Calculations on a random alloy of LuNi0.75Co0.25O3 in Pnma with r2SCAN+U yield a mean magnitude of ms(Co) inside atomic spheres of 0.05 μ_B, a mean magnitude of ms(Ni) inside atomic spheres of 1.13 μ_B and a mean magnitude of ms(O) inside atomic spheres of 0.05 μ_B.